| formula | space group | system | theory | remark | result | experimental value |
|---|---|---|---|---|---|---|
| ordered Al₀.₄Ga₀.₆As | #44 | - | DFT (r2SCAN) | - | computed energy gap 1.53 eV | Al0.4Ga0.6As (alloy, F-43m): band gap 1.92 eV (film, 296 K, band-edge photoluminescence peak energy, composition by AES) |
| YNaSi₂O₆ | #15 | - | r2SCAN shifted to the HSE06 gap | - | long-wavelength refractive index 1.65; high-frequency dielectric constant 2.74; RI at 589 nm 1.67; static electronic birefringence 0.014; 589 nm birefringence 0.015; constringence 67 | - |
| Cd2Si2AsP3 | C2 | - | DFT (r2SCAN) | signs depend on the cell's orientation | clamped-ion electro-optic coefficient r32 -2.82 pm/V; clamped-ion electro-optic coefficient r43 -2.81 pm/V; clamped-ion electro-optic coefficient r12 2.73 pm/V; clamped-ion electro-optic coefficient r61 2.69 pm/V; clamped-ion electro-optic coefficient r41 -1.96 pm/V; clamped-ion electro-optic coefficient r52 -2.03 pm/V | - |
| Sn₂Pb₃S₃Se₂ | #160 | at 2 GPa | DFT (r2SCAN) | - | minimum optical phonon frequency ω_min at the Γ point (imaginary modes negative) 29.10 cm-1 | - |
| Ga₅Cu₂Mg₄ | #10 | - | DFT (r2SCAN) | - | heat of formation -0.12 eV atom⁻¹ | - |
| Ce | Cmcm | - | DFT (r2SCAN) | - | imaginary part of the dielectric constant due to interband transitions at 3 eV 22; imaginary part of the dielectric constant due to interband transitions at 5 eV 7.3 | - |
| GeSi₂Se₆ | #15 | at 600 K | r2SCAN+rVV10 | - | phonon frequency below which 50% of the heat is carried for a grain size of 100 nm 35 cm-1; phonon frequency below which 90% of the heat is carried for a grain size of 100 nm 128 cm-1 | - |
| Pb₃SeTe₂ | #71 | +2% biaxial strain in the (001) plane | GFN1-xTB (tight binding) | - | E_strain 12.16 meV per atom; average in-plane normal stress (+ tensile, − compressive) 3.262 GPa | - |